Calculated properties

(011) orthorhombic Ti₃GeC surface [No. 63]
functional: r2SCAN
surface energy: 2.17 J m⁻²

(010) orthorhombic Ru₃GaAl₂ surface [No. 65], 19.0 Å thick film
functional: SevenNet-0 (machine-learned potential)
surface energy: 2.41 J m⁻²

(112̄0) rhombohedral Ca₄PtO₆ surface [No. 167]
functional: r2SCAN
surface energy: 0.99 J m⁻²

(151) C49 titanium disilicide surface
functional: r2SCAN
surface energy: 1.75 J m⁻²

Tl2Pb2Zr2TaNbO12 [Pm], (110) surface
functional: r2SCAN
surface energy: 0.80 J m⁻²

(110) orthorhombic BaHgSe₂ surface [No. 26]
functional: r2SCAN+rVV10
surface energy: 0.58 J m⁻²

(101) orthorhombic Re₃Fe₁₃ surface [No. 38]
functional: r2SCAN
surface energy: 2.93 J m⁻²

(101) tetragonal Cd₂Si₃Se₈ surface [No. 81]
functional: r2SCAN
surface energy: 0.42 J m⁻²

(110) orthorhombic Pr₅Ni₆In₁₁ surface [No. 65], terminated by half a plane of In over Pr and Ni
functional: r2SCAN
surface energy: 1.21 J m⁻²

(022̄1) rhombohedral SrOs₃PtSb₁₂ surface [No. 148]
functional: r2SCAN
remark: may be polar
surface energy: 0.99 J m⁻²

(010) monoclinic SrInClBr₂ surface [No. 11], 11.8 Å thick film
functional: r2SCAN+SOC
surface energy: 0.21 J m⁻²

Ti4As3 [I-43d], (100) surface
functional: r2SCAN
surface energy: 1.30 J m⁻²